Crystal  Space group  Method  Result
Li₂MgBi  No. 225  r²SCAN+rVV10  volume of the conventional unit cell 329.4 Å³; number of formula units Z 4
BaAgIn6  P4/mmm  r2SCAN  unit cell volume (Z = 1) 222.4 Å³
β1-K₂ThF₆  -  PBE0  unit cell volume 145.5 Å³; number of atoms in the cell 9
SnGe  F-43m  GFN1-xTB (tight binding)  unit cell volume (8 atoms) 226.3 Å³
W₂B₂C  No. 194  r2SCAN  cell volume V (10 atoms) 98.80 Å³; volume per atom 9.880 Å³
Zr₄VCN₄  No. 107  PBEsol  unit-cell volume (Z = 2) 228.3 Å³; volume per atom 11.42 Å³
HfNbN₂  No. 25  TM  conventional cell volume (Z = 1) 45.10 Å³; volume per atom 11.27 Å³
BaAgP  P-6m2  LDA  unit-cell volume 73.52 Å³; number of atoms in the cell 3
CsNa₂P  No. 59  r²SCAN0  volume of the conventional unit cell 252.8 Å³; number of formula units Z 2
Ag₂Mg₂CdTe₄  No. 164  r²SCAN+rVV10  unit cell volume 232.0 Å³; number of formula units Z 1
TaPo₂Te₃  No. 63  vdW-DF-cx  unit cell volume (Z = 4) 737.5 Å³
CeCo₉Si₄  No. 140  r2SCAN  unit cell volume (Z = 4) 684.3 Å³
CaZrP₂  No. 160  PBEsol  unit cell volume (hexagonal axes, 12 atoms) 249.9 Å³
FePd5Zn4  P4/mmm  r2SCAN  volume of the conventional unit cell 139.3 Å³; number of atoms in the cell 10; volume per atom 13.93 Å³
NbAs  Fm-3m  r2SCAN  volume of the conventional unit cell 145.4 Å³; number of formula units Z 4
YScRh₂  No. 123  r2SCAN  unit-cell volume 72.84 Å³; number of formula units Z 1; volume per atom 18.21 Å³
RbMn₄S₄Cl  No. 65  PBE  unit cell volume 535.6 Å³; number of formula units Z 2
ScInN₂  No. 160  r2SCAN  unit-cell volume (hexagonal axes) 180.8 Å³; number of formula units Z 3
FeRuPd₂Al₄  No. 123  r2SCAN  cell volume V 106.6 Å³; number of formula units Z 1; volume per atom 13.33 Å³
In₂PAs  No. 160  PBE  unit-cell volume (hexagonal axes) 336.0 Å³; number of atoms in the cell 12
BaPb₃O₄  No. 107  PBEsol  unit cell volume 327.0 Å³; number of atoms in the cell 16
Pb₂ZrNbO₆  No. 123  PET-OMat-S (machine-learned potential)  unit cell volume (10 atoms) 143.0 Å³
K3Sc3MoO8  C2/m  r²SCAN+U  unit cell volume 432.0 Å³; number of formula units Z 2; volume per atom 14.40 Å³
CsRbH₂  No. 123  SevenNet-0 (machine-learned potential)  volume of the conventional unit cell 121.5 Å³; number of formula units Z 1
ZrTaSi2  Amm2  PET-OMAD-S (machine-learned potential)  unit cell volume (8 atoms) 132.1 Å³
IrGe  No. 194  optB88-vdW  unit cell volume (4 atoms) 67.27 Å³
MnCr2O4  Fd-3m  PET-OMat-S (machine-learned potential)  volume of the unit cell 637.6 Å³; number of formula units Z 8; volume per atom 11.39 Å³
Ba2MgAlBO6  R3m  r²SCAN+D4  unit cell volume (hexagonal axes, Z = 3) 438.0 Å³
CdHgSTe  Pmm2  PBE  unit-cell volume 249.6 Å³; number of formula units Z 2
InGaBi₂  No. 115  MACE-MPA-0 (machine-learned potential)  unit cell volume 118.9 Å³; number of formula units Z 1
Ti2CGe MAX phase  P63/mmc  PBE  conventional cell volume (Z = 2) 107.5 Å³
Ag₂Se  No. 139  PBE  unit cell volume (6 atoms) 133.7 Å³; volume per atom 22.28 Å³